First-principles data

| Crystal | Space group | Case | Theory | Remark | Result | experiment |
|---|---|---|---|---|---|---|
| Zr2Nb2Ge3 | No. 12 | +1.5% isotropic strain within the (001) plane | HSE06 | - | volume 18.7 Å3/atom | - |
| LiSmEuS3 | C2/m | - | r2SCAN | - | M_tot (excl. Sm 4f) 0.00 μB per formula unit | - |
| Cs3Ag2CaBr9 | No. 164 | - | r²SCAN+rVV10 | - | average partial charge on cesium by Bader partitioning 0.86 e; average partial charge on silver by Bader partitioning 0.68 e; average partial charge on calcium by Bader partitioning 1.53 e; average partial charge on bromine by Bader partitioning -0.61 e | - |
| Sr2NiPdO5 | No. 36 | - | r²SCAN+U | - | average partial charge on strontium by Bader partitioning 1.59 e; average partial charge on nickel by Bader partitioning 1.22 e; average partial charge on palladium by Bader partitioning 1.38 e; average partial charge on oxygen by Bader partitioning -1.15 e | - |
| Li3Cu2FeO6 | No. 12 | - | r²SCAN+U | - | net magnetic moment μ 0.00 μ_B/atom | - |
| SrCaAuSb | No. 216 | +0.75% strain applied along the [100] axis | r2SCAN | without LO-TO splitting | highest optical phonon frequency at Γ 150 cm-1 | - |
| Y4Rh2Au | No. 166 | - | r2SCAN | metallic, and in good metals electrons carry most of the heat | Pugh's ratio B/G 2.93; longitudinal elastic wave velocity (v_l) 4.06 km s⁻¹; shear wave velocity 1.97 km s⁻¹; Debye-averaged speed of sound 2.21 km s⁻¹; Debye temperature (Θ_D) 230 K; glass limit of κ_lat 0.54 W/m·K | - |
| Sr2GeO4 | No. 14 | H_i | DD-RSH-CAM | - | trap level E_t − E_v (+1/−1) 5.46 eV; trap depth E_c − E_t (+1/−1) 2.03 eV | - |
| SrRh4As2 | P42/mnm | - | r2SCAN | - | average QTAIM atomic volume of Sr 16.5 Å^3; average QTAIM atomic volume of Rh 16.8 Å^3; average QTAIM atomic volume of As 16.9 Å^3 | - |
| Cu3AsS4 | No. 215 | dilute Pt solute | r2SCAN | it replaces As; with a chemical potential of -0.7 eV for the replaced atom | solution enthalpy referenced to the pure solute element -0.72 eV | - |
| Sc3Hf3FeAs2 | No. 189 | - | r²SCAN+SOC | - | magnetocrystalline anisotropy constant -0.42 MJ/m³; magnetic anisotropy ΔE -0.47 meV per magnetic atom; spin contribution to the magnetization 0.21 T | - |
| Sn2AsS | R-3m | - | r2SCAN | - | PDOS(E_F) of tin 5s orbitals per eV per atom of Sn 0.24; PDOS(E_F) of tin 5p orbitals per eV per atom of Sn 0.23; PDOS(E_F) of arsenic 4s orbitals per eV per atom of As 0.020; PDOS(E_F) of arsenic 4p orbitals per eV per atom of As 0.50; PDOS(E_F) of sulfur 3p orbitals per eV per atom of S 0.43 | - |
| vonsenite (Fe3O2(BO3)) | - | - | r²SCAN+U | - | net magnetic moment μ 0.00 μ_B/atom | - |
| Ba5Cu2S6 | Pbam | - | HSE06 | - | calculated band gap 1.96 eV | - |
| Ca5YTe6 | No. 12 | - | r²SCAN+rVV10 | - | PDOS(E_F) of calcium 3d orbitals per eV per atom of Ca 0.29; PDOS(E_F) of yttrium 4d orbitals per eV per atom of Y 1.00; PDOS(E_F) of tellurium 5s orbitals per eV per atom of Te 0.001; PDOS(E_F) of tellurium 5p orbitals per eV per atom of Te 0.027 | - |
| Ca2NiCu | Amm2 | - | r2SCAN | - | d_NN(Ni–Cu) 2.36 angstrom; d_NN(Ca–Ni) 2.94 angstrom; d_NN(Ca–Cu) 2.95 angstrom | - |
| FePS | P21/c | - | r2SCAN | - | highest longitudinal-optic (LO) polar mode frequency 508 cm-1 | - |
| SnPO3Cl3 | P-1 | - | r2SCAN | - | volume 27.3 Å3/atom | - |
| Na6OTe2 | No. 164 | V_Te^{0}, 27-atom cell, μ_i = μ_i(pure element) | AM05 | doubtful: it includes the strain energy of another functional's geometry | energy of formation 3.51 eV | - |
| Nb4Fe4Si7 | No. 139 | (110) facet | r2SCAN | - | surface energy γ 2.29 J/m^2 | - |
| PtAu2Ga6 | No. 71 | - | r2SCAN | - | stiffness matrix element C11 122 GPa; stiffness matrix element C12 80.3 GPa; stiffness matrix element C13 69.2 GPa; stiffness matrix element C22 106 GPa; stiffness matrix element C23 82.9 GPa; stiffness matrix element C33 120 GPa | - |
| ScPd5Sn | No. 123 | - | r2SCAN | - | L* (CIELAB colour) 82; redness (a*) -1; b* 3; CIELAB chroma C* 3 | - |
| Zr4TiMoN6 | No. 156 | - | r2SCAN | - | volumetric mass density 7.266 g/cm³; ⟨d_NN⟩ 2.227 angstrom; cell parameter a 3.188 angstrom; unit-cell parameter c 15.39 angstrom; average Mo-site bond length (6 nearest neighbors) 2.209 angstrom | - |
| CsTa3O6(SeO3)2 | No. 164 | - | r2SCAN | - | strongest IR peak position 609 cm-1; IR intensity of the most intense mode 13169 km/mol; total IR intensity 25687 km/mol; highest longitudinal-optic (LO) polar mode frequency 985 cm-1 | - |
| TaPCl10 | No. 2 | - | r²SCAN+rVV10 | - | formation enthalpy -1.29 eV per atom | - |
| ordered Hf0.5Zr0.5O2 | No. 7 | Ta_Hf, modeled as an ordered alloy | HSE06 | shallow levels aren't counted | highest stable charge state 1 e | - |
| Ba2NpO2(PO4)2 | No. 12 | - | r2SCAN | - | ΔE to next VB (same spin) 0.68 eV; E_VBM − E_VBM(opposite spin) 0.68 eV | - |
| LaVNiP2 | I-4m2 | - | r2SCAN | - | shear modulus of elasticity 53.3 GPa; Young's modulus of elasticity 137 GPa; Poisson's ratio (μ) 0.29; volumetric mass density 5.93 g/cm³; bulk modulus of elasticity 105 GPa; universal elastic anisotropy index 0.60 | - |
| Tl2CdO2 | No. 166 | - | r2SCAN | - | net magnetic moment μ 0.00 μ_B/atom | - |
| F-43m InP(110) deposited on Fd-3m Ge(110) | - | - | r²SCAN+rVV10 | - | hole barrier from the film into the substrate -0.81 eV | the interface of Ge with InP: valence band offset 0.64 eV (in size, photoemission) |
| La3Rh4Al2 | No. 12 | - | r2SCAN | - | aluminum 3p occupation number per atom 1.9; DOS-weighted average of E − E_F over occupied Al 3p states -2.84 eV | - |
| Sr3InRhO6 | No. 167 | absolute temperature 300 K | r2SCAN | - | cutoff frequency for 50% of the phonon heat transport in 100 nm grains 85 cm-1; cutoff frequency for 90% of the phonon heat transport in 100 nm grains 243 cm-1 | - |